First-principles data

PBEsol gives InMn (P6/mmm, no. 191) a volume of 18.9 Å^3/atom.
r²SCAN+U gives Cs3Zn2CoF9 (R-3m) an in-plane (ab) electron effective mass of 14 m0 and an electron effective mass along c of 10 m0.
r2SCAN gives Bi2GaInAu4 (P2/m, no. 10) an interband ε2 at 3 eV of 10 and an interband ε2 at 5 eV of 3.9.
HSE06 gives O at an interstitial site next to O at an interstitial site (O_i–O_i) in zinc-blende SiGe (chemically ordered alloy) a total magnetisation (charge state 0) of 0 μ_B.
r2SCAN gives PtIrCaSi2 (I-4m2, no. 119) a ρλ product along the least favorable axis of 17.7 ×10⁻¹⁶ Ω m².
r²SCAN+D3(BJ) gives Zr2HfSe3Te3 (P3m1, no. 156) (pressure: 4.5 GPa) a D(E) averaged from about 0.2 eV below to about 0.2 eV above EF of 0.224 states/eV per atom.
r²SCAN with spin–orbit coupling predicts that electron transport in Mg4Te3Se (R3m, no. 160) has a maximum PF/τ at 600 K of 11 ×10¹⁰ W/(m K² s) and a maximum PF/τ at 900 K of 24 ×10¹⁰ W/(m K² s).
r2SCAN predicts that Nb2AuZn (P21/m) has an electronic density of states N(EF) with SO coupling of 0.81 per eV per atom.
r2SCAN gives IrMnZr2 (P4/mmm, no. 123) an interband ε2 at 3 eV of 14 and an interband ε2 at 5 eV of 13.
r2SCAN gives CuRuO5As (P-1, no. 2) a convex hull distance ΔE_hull of 52 meV/atom, a cohesive energy of 4.49 eV per atom and a theoretical density of 5.95 g cm⁻³.
r2SCAN gives CuMgSr (C2/m, no. 12) a compression modulus of 30 GPa.
r²SCAN shifted to the HSE06 gap predicts that La2IrO6 (P21/c) has a computed absorption onset energy minus bandgap of 0.16 eV, a direct-transition absorption onset at α = 10 × 10⁴ cm⁻¹ of 2.25 eV, a direct-transition absorption coefficient α(589 nm) of 0.59 per μm and a theoretical maximum power conversion efficiency of a 0.5 μm thick solar cell from direct absorption of 18.8 %.